Simulation summary

When V6RuIr (Amm2) is calculated with r2SCAN meta-GGA, the elastic tensor component C11 is 378 GPa, the elastic tensor component C12 is 150 GPa, the elastic tensor component C13 is 209 GPa, the elastic tensor component C22 is 443 GPa, the elastic tensor component C23 is 148 GPa and the elastic tensor component C33 is 390 GPa.
We ran r2SCAN meta-GGA on hexagonal Y7Ir3 (No. 186) and found that its ε′(633 nm) is -2.4 and its imaginary permittivity ε″ at 633 nm is 17.
We ran r2SCAN+rVV10 on grumiplucite (Bi2HgS4) (No. 12) and found that its bulk modulus B0 is 36 GPa.
When tetragonal MgBeSe2 (No. 122) (at a temperature of 300 K) is calculated with r2SCAN meta-GGA, the phonon frequency below which 50% of the heat is carried is 59 cm-1 and the phonon frequency below which 90% of the heat is carried is 133 cm-1.
We ran r2SCAN meta-GGA on monoclinic LiSrMgSiN3 (No. 12) and found that its elastic shear modulus is 75 GPa and its E is 182 GPa.
When cubic FrMn2F6 (No. 227) is calculated with r2SCAN+U, the Fermi-level DOS including spin-orbit effects is 0.18 per eV per atom.
When hexagonal CsAcS2 (No. 194) is calculated with DFT (PBEsol), the electron band mass is 0.56 m₀.
When the GaAs1−xSbx (x = 0.3125)/AlAs1−xSbx (x = 0.0625) heterojunction, coherently strained to (001)-oriented In0.625Al0.375P is calculated with HSE06 + SOC, the conduction band step from the first layer to the second layer is 0.116 eV, the valence band step from the second layer to the first layer is 0.834 eV, the theoretical band gap Eg of the first layer is 0.862 eV and the theoretical band gap Eg of the second layer is 1.813 eV.
When cubic Hf (No. 229) (treated as non-magnetic) is calculated with r2SCAN meta-GGA, the heat of formation is 0.2 eV atom⁻¹.
We ran DFT (PBEsol) on cubic PdAs2 (No. 205) and found that its D(E) averaged from about 0.4 eV below to about 0.4 eV above EF is 0.232 states/eV per atom, its arithmetic mean of the Voigt and Reuss shear moduli is 57.83 GPa, its Young's modulus (Voigt–Reuss–Hill average) is 151.1 GPa, its C11 is 251.0 GPa, its C12 is 69.20 GPa and its C44 is 42.37 GPa.
When tetragonal PtAu2Zn (No. 119) is calculated with r2SCAN+rVV10, the mean atomic volume is 16 Å^3/atom.
When RbNaZn2Sb2 (P-3m1) is calculated with r2SCAN+rVV10, the nearest-neighbour bond length d(Zn–Sb) is 2.60 angstrom, the nearest-neighbour bond length d(Na–Zn) is 3.27 angstrom and the nearest-neighbour bond length d(Rb–Sb) is 3.77 angstrom.